Computed values

Q: What does PBEsol give for NbSi5C6 (space group P3m1)?
A: The cell volume V is 131.2 Å³ and the number of atoms in the cell is 12.